Compound  Space group  Method  Result
Ca6N3Se  No. 11  r²SCAN  mean Bader basin volume (Ca) 14.7 Å³; mean Bader basin volume (N) 22.5 Å³; mean Bader basin volume (Se) 39.0 Å³
Ag2Au5Zn  I4/mmm  r²SCAN  mean Bader basin volume (Ag) 15.8 Å³; mean Bader basin volume (Au) 18.6 Å³; mean Bader basin volume (Zn) 11.5 Å³
LaRhBi2  I4/mmm  r2SCAN+rVV10  mean Bader basin volume (La) 22.7 Å³; mean Bader basin volume (Rh) 20.6 Å³; mean Bader basin volume (Bi) 31.4 Å³
Sc3NiPd  P21/m  r²SCAN  mean Bader basin volume (Sc) 12.7 Å³; mean Bader basin volume (Ni) 21.8 Å³; mean Bader basin volume (Pd) 35.1 Å³
Nb12In3Sn  No. 47  r²SCAN  mean Bader basin volume (Nb) 17.9 Å³; mean Bader basin volume (In) 20.7 Å³; mean Bader basin volume (Sn) 22.3 Å³
Ba2AgAu6Bi  No. 12  r²SCAN  mean Bader basin volume (Ba) 28.0 Å³; mean Bader basin volume (Ag) 21.8 Å³; mean Bader basin volume (Au) 26.3 Å³; mean Bader basin volume (Bi) 31.2 Å³
Sc2RuAu  No. 225  r²SCAN  mean Bader basin volume (Sc) 10.4 Å³; mean Bader basin volume (Ru) 24.4 Å³; mean Bader basin volume (Au) 25.5 Å³
Nb2V5Mo5  C2/m  r²SCAN  mean Bader basin volume (Nb) 15.5 Å³; mean Bader basin volume (V) 11.7 Å³; mean Bader basin volume (Mo) 18.1 Å³
Al2Se2BrCl  Cm  r2SCAN+rVV10  mean Bader basin volume (Al) 5.8 Å³; mean Bader basin volume (Se) 38.4 Å³; mean Bader basin volume (Br) 39.0 Å³; mean Bader basin volume (Cl) 35.1 Å³
Ca2Zn3AlGe4  No. 115  r²SCAN  mean Bader basin volume (Ca) 14.7 Å³; mean Bader basin volume (Zn) 16.6 Å³; mean Bader basin volume (Al) 10.6 Å³; mean Bader basin volume (Ge) 26.4 Å³
Cu2NiO4  No. 15  r2SCAN+U  mean Bader basin volume (Cu) 8.6 Å³; mean Bader basin volume (Ni) 8.9 Å³; mean Bader basin volume (O) 10.5 Å³
LaAuGe3  No. 107  r²SCAN  mean Bader basin volume (La) 22.9 Å³; mean Bader basin volume (Au) 24.2 Å³; mean Bader basin volume (Ge) 19.8 Å³
C12H16MoO7P  No. 2  r2SCAN+rVV10  mean Bader basin volume (Mo) 14.0 Å³; mean Bader basin volume (H) 6.2 Å³; mean Bader basin volume (C) 9.2 Å³; mean Bader basin volume (P) 7.3 Å³; mean Bader basin volume (O) 15.8 Å³
La2Cu3Au  No. 69  r²SCAN  mean Bader basin volume (La) 22.5 Å³; mean Bader basin volume (Cu) 19.3 Å³; mean Bader basin volume (Au) 27.3 Å³
CsSc2Cl7  No. 11  r2SCAN+rVV10  mean Bader basin volume (Cs) 37.7 Å³; mean Bader basin volume (Sc) 9.6 Å³; mean Bader basin volume (Cl) 31.3 Å³
Zr3Fe8Ge  R3m  r²SCAN  mean Bader basin volume (Zr) 14.1 Å³; mean Bader basin volume (Fe) 14.0 Å³; mean Bader basin volume (Ge) 18.7 Å³
HfTaMn  Imma  r²SCAN  mean Bader basin volume (Hf) 15.7 Å³; mean Bader basin volume (Ta) 19.8 Å³; mean Bader basin volume (Mn) 16.5 Å³
KMnPuCl6  P-31c  r2SCAN+U  mean Bader basin volume (K) 22.5 Å³; mean Bader basin volume (Mn) 11.4 Å³; mean Bader basin volume (Pu) 20.7 Å³; mean Bader basin volume (Cl) 35.2 Å³
Ir3Ga2S2  No. 166  r²SCAN  mean Bader basin volume (Ir) 17.8 Å³; mean Bader basin volume (Ga) 12.6 Å³; mean Bader basin volume (S) 17.2 Å³
TlCrGe2Cl8  P-3  r2SCAN+U+rVV10  mean Bader basin volume (Tl) 31.2 Å³; mean Bader basin volume (Cr) 9.0 Å³; mean Bader basin volume (Ge) 18.2 Å³; mean Bader basin volume (Cl) 27.8 Å³
Pd6PtGa  No. 123  r²SCAN  mean Bader basin volume (Pd) 14.9 Å³; mean Bader basin volume (Pt) 17.2 Å³; mean Bader basin volume (Ga) 11.6 Å³
Ca3Au  No. 62  r²SCAN  mean Bader basin volume (Ca) 21.9 Å³; mean Bader basin volume (Au) 65.9 Å³
Rb2LaPaS4  P2/m  r2SCAN+rVV10  mean Bader basin volume (Rb) 27.8 Å³; mean Bader basin volume (La) 21.8 Å³; mean Bader basin volume (Pa) 22.1 Å³; mean Bader basin volume (S) 33.1 Å³
ZnSbF5  C2/c  r²SCAN  mean Bader basin volume (Zn) 8.8 Å³; mean Bader basin volume (Sb) 18.4 Å³; mean Bader basin volume (F) 15.0 Å³
Ba5Sr2Ag  No. 55  r²SCAN  mean Bader basin volume (Ba) 57.5 Å³; mean Bader basin volume (Sr) 51.6 Å³; mean Bader basin volume (Ag) 54.2 Å³
Ta2RhGa3  P63/mmc  r²SCAN  mean Bader basin volume (Ta) 16.3 Å³; mean Bader basin volume (Rh) 17.8 Å³; mean Bader basin volume (Ga) 13.3 Å³
C12H14N4O8P2  No. 2  r2SCAN+rVV10  mean Bader basin volume (C) 10.1 Å³; mean Bader basin volume (H) 3.8 Å³; mean Bader basin volume (P) 2.9 Å³; mean Bader basin volume (O) 17.5 Å³; mean Bader basin volume (N) 18.1 Å³
SrNiIn  No. 12  r²SCAN  mean Bader basin volume (Sr) 21.0 Å³; mean Bader basin volume (Ni) 20.6 Å³; mean Bader basin volume (In) 33.1 Å³
Cs3CaHg2Br9  P-3m1  r2SCAN+rVV10  mean Bader basin volume (Cs) 40.5 Å³; mean Bader basin volume (Ca) 13.2 Å³; mean Bader basin volume (Hg) 20.3 Å³; mean Bader basin volume (Br) 38.6 Å³
FrRb3At4  No. 65  r2SCAN+rVV10  mean Bader basin volume (Fr) 47.1 Å³; mean Bader basin volume (Rb) 32.0 Å³; mean Bader basin volume (At) 71.2 Å³
La6RhO12  No. 148  r²SCAN  mean Bader basin volume (La) 18.9 Å³; mean Bader basin volume (Rh) 10.2 Å³; mean Bader basin volume (O) 15.0 Å³
TaPd  No. 129  r²SCAN  mean Bader basin volume (Ta) 15.4 Å³; mean Bader basin volume (Pd) 17.4 Å³